DFT results

r2SCAN meta-GGA run on Mo5Ge3 [I4/mcm] finished: volume of the conventional unit cell = 481.3 Å³, number of atoms in the cell = 32, volume per atom = 15.04 Å³
MACE-MPA-0 (machine-learned potential) run on CaPt3O6 [#65] finished: unit-cell volume (Z = 2) = 245.8 Å³
GGA-PBE run on SiC [R-3m] finished: unit cell volume (hexagonal axes, Z = 30) = 645.0 Å³
GGA-PBEsol run on IrCo2Ni2Al5 [#99] finished: volume of the unit cell (Z = 1) = 119.3 Å³
r2SCAN meta-GGA run on SnGeSi2O8 [#71] finished: unit cell volume = 221.6 Å³, number of formula units Z = 2, volume per atom = 9.234 Å³
GGA-PBEsol run on ordered In0.25Al0.75As [#1] finished: conventional cell volume (8 atoms) = 192.3 Å³, volume per atom = 24.04 Å³
PBE+rVV10L run on chromium trioxide (CrO3) [#40] finished: volume of the conventional unit cell = 241.8 Å³, number of formula units Z = 4
vdW-DF-C09 run on ordered Si0.5Ge0.5O2 [#65] finished: conventional cell volume (12 atoms) = 105.7 Å³
r2SCAN meta-GGA run on La6InGa5 [#71] finished: volume of the unit cell = 661.2 Å³, number of atoms in the cell = 24, volume per atom = 27.55 Å³
r2SCAN meta-GGA run on Pt2IBr3 [P1] finished: volume of the conventional unit cell = 366.9 Å³, number of formula units Z = 2
r2SCAN meta-GGA run on TaFeIrZn [#216] finished: unit cell volume = 221.1 Å³, number of atoms in the cell = 16
rSCAN run on Zr2NbSb [#123] finished: unit cell volume (Z = 1) = 84.47 Å³
PET-OMAD-S (machine-learned potential) run on lanthanum oxytelluride (La2O2Te) [#139] finished: unit-cell volume (10 atoms) = 212.2 Å³
SevenNet-l3i5 (machine-learned potential) run on ordered Hf0.5Ti0.5O2 [#115] finished: volume of the conventional unit cell = 64.03 Å³, number of atoms in the cell = 6
MS2 run on Nb2MoPt [Fm-3m] finished: conventional cell volume (16 atoms) = 266.3 Å³, volume per atom = 16.64 Å³
PET-OMAD-S (machine-learned potential) run on Pt3Ag2 [#12] finished: volume of the unit cell = 154.9 Å³, number of formula units Z = 2, volume per atom = 15.49 Å³
GGA-PBE run on Nb3Ga2 [#127] finished: unit-cell volume = 169.5 Å³, number of formula units Z = 2
r2SCAN meta-GGA run on Na2CoAlO4 [#74] finished: volume of the unit cell (32 atoms) = 292.5 Å³
r2SCAN meta-GGA run on CaNiIO6 [#149] finished: volume of the unit cell = 111.2 Å³, number of atoms in the cell = 9
r2SCAN+rVV10 run on TiNi2Cu [#59] finished: cell volume (8 atoms) = 93.41 Å³, volume per atom = 11.68 Å³
PBE+D3(BJ) run on Mo2S2SeTe [P3m1] finished: unit-cell volume = 116.0 Å³, number of formula units Z = 1, volume per atom = 19.33 Å³
r2SCAN+rVV10 run on Cs6Ag3MnTa2Te12 [Fddd] finished: unit cell volume (Z = 8) = 7582 Å³
r2SCAN meta-GGA run on K2PdBr3F [#38] finished: cell volume V (Z = 2) = 396.1 Å³
r2SCAN meta-GGA run on Nb8Mo2Co2Pt3 [#6] finished: volume of the unit cell (Z = 2) = 483.3 Å³